First-principles data

Ba3Te2O9 [P6_3/mmc]; r²SCAN; shortest Te–O distance 1.86 Å; shortest Ba–O distance 2.78 Å
PdSe2 on SnS; HSE06 with r²SCAN's spin-orbit shift; calculated energy gap of SnS 2.13 eV; calculated energy gap of PdSe2 2.25 eV
MnAu2F8 [P2_1/c]; r²SCAN+U; E above hull 14 meV/atom; ρ_calc 6.15 g/cm³; SOC-corrected formation energy -1.733 eV per atom
YPS [Pnma], electrons; HSE06 + SOC; max. power factor/τ (T = 300 K) 9.8 ×10¹⁰ W/(m K² s); max. power factor/τ (T = 600 K) 22 ×10¹⁰ W/(m K² s); max. power factor/τ (T = 900 K) 36 ×10¹⁰ W/(m K² s)
Ba2OTe [P4/nmm], at 300 kelvin; r²SCAN+rVV10; phonon frequency below which 50% of the heat is carried for a grain size of 100 nm 54 cm^-1; phonon frequency below which 90% of the heat is carried for a grain size of 100 nm 121 cm^-1
RaWF6 [R-3m], neutral lithium in an interstitial position (Li_i), 24-atom host supercell; GGA-PBEsol (remark: doubtful: it relaxed to a cell whose proportions differ from the given one's by over 8%); DOS within ~0.4 eV of EF 1.001 states/eV per atom
CrRh6Ir [P4/mmm]; r²SCAN + SOC; orbital contribution to the Cr magnetic moment with spins oriented along the a axis 0.048 Bohr magnetons
NaRhS2 [P-3m1]; rev-vdW-DF2 (remark: doubtful: it includes the strain energy of another functional's geometry); formation energy per atom -0.87 eV per atom
Ti2Mo [C2/m]; BLYP; calculated bandgap energy 0.00 eV
SrNi3ZnAl [P2/m]; GGA-PBEsol; B0 104 GPa
Ce4UO8S2 [R-3m]; HSE; calculated Eg (one spin channel) 2.50 eV
kyanite (Al2SiO5), boron at the silicon position (B_Si), atomic position 2i: 0.21, 0.7, 0.07; r²SCAN with HSE06 band edges (remark: further charges may be stable); photoluminescence linewidth at 300 K for recombination of a conduction-band electron with the defect in charge state 0 0.93 eV
I [P2/c], neutral I interstitial, 32-atom cell, from the pure elements; r²SCAN+D3(BJ) (remark: doubtful: it includes the strain energy of another functional's geometry); energy of formation 1.71 eV
Y2RuSnC [P4/mmm]; r²SCAN; atomic volume 19.8 Å³/atom
Y2TiPt3Ga4 [P-4m2]; r²SCAN; N_4d(EF) of Y in states/(eV·Y atom) 0.59; N_3d(EF) of Ti in states/(eV·Ti atom) 1.44; N_5d(EF) of Pt in states/(eV·Pt atom) 0.34; N_4s(EF) of Ga in states/(eV·Ga atom) 0.058; N_4p(EF) of Ga in states/(eV·Ga atom) 0.48
orthorhombic BeSiN2 [Pna2_1], elements: metals; r²SCAN; E_form of the lowest-energy stoichiometric antisite pair 1.82 eV